{"formula": "BiInSe", "sg": "P2₁/m, No. 11", "xc": "DFT-LDA", "unit-cell volume [Å³]": 183.2, "number of formula units Z": 2}